{"formula": "TaWMo2", "sg": "P2/m", "xc": "optB88-vdW", "conventional cell volume (Z = 1) [Å³]": 65.75}
{"formula": "HfCuSn2", "sg": "P4/nmm", "xc": "r2SCAN", "conventional cell volume [Å³]": 157.8, "number of atoms in the cell": 8}
{"formula": "Mn3N", "sg": "P6_322", "xc": "r2SCAN", "conventional cell volume [Å³]": 95.04, "number of formula units Z": 2}
{"formula": "AsS2", "sg": "C2/m", "xc": "r2SCAN+rVV10", "conventional cell volume [Å³]": 516.5, "number of atoms in the cell": 24}
{"formula": "AlSb", "sg": "F-43m", "xc": "revPBE+D3", "conventional cell volume (Z = 4) [Å³]": 237.5}
{"formula": "Pd", "xc": "PBE", "conventional cell volume [Å³]": 61.36, "number of atoms in the cell": 4}
{"formula": "NiAl4Si", "sg": "P4/mmm", "xc": "r2SCAN+rVV10", "conventional cell volume [Å³]": 96.78, "number of formula units Z": 1}
{"formula": "Sn3Si7", "sg": "R3m", "xc": "PET-MAD-S 1.6 (machine-learned potential)", "conventional cell volume (hexagonal axes, 30 atoms) [Å³]": 728.6, "volume per atom [Å³]": 24.29}
{"formula": "PuOsB4", "sg": "Cmmm", "xc": "r2SCAN", "remark": "not the ground state", "conventional cell volume (24 atoms) [Å³]": 248.3}
{"formula": "CuGaSTe", "sg": "I2_12_12_1", "xc": "LDA", "conventional cell volume (16 atoms) [Å³]": 353.1}
{"formula": "Nb2VIr", "sg": "Ama2", "xc": "PET-MAD-S 1.6 (machine-learned potential)", "conventional cell volume [Å³]": 255.6, "number of formula units Z": 4}
{"formula": "Ni2AgSn2", "sg": "P3m1", "xc": "r2SCAN", "conventional cell volume [Å³]": 84.60, "number of atoms in the cell": 5, "volume per atom [Å³]": 16.92}
{"formula": "GdFeSb17As5S36", "sg": "P1", "xc": "r2SCAN+rVV10", "conventional cell volume [Å³]": 1451, "number of formula units Z": 1}
{"formula": "h-TiAl2", "xc": "r2SCAN", "conventional cell volume [Å³]": 188.6, "number of atoms in the cell": 12, "volume per atom [Å³]": 15.71}
{"formula": "Sc3GaN4", "sg": "Cmmm", "xc": "PET-OMat-S (machine-learned potential)", "conventional cell volume [Å³]": 178.7, "number of formula units Z": 2, "volume per atom [Å³]": 11.17}
{"formula": "NiZrSe2", "sg": "P3m1", "xc": "r2SCAN", "conventional cell volume (Z = 1) [Å³]": 91.04}